Calculated properties

| compound | symmetry | theory | result |
|---|---|---|---|
| InHg2AgTe4 | I-42m | PET-OMat-S+D3(BJ) (machine-learned potential) | conventional cell volume 549.3 Å³; number of formula units Z 2 |
| Li4MgP2 | P42/mnm | GGA-PBEsol | conventional cell volume (14 atoms) 205.0 Å³; volume per atom 14.64 Å³ |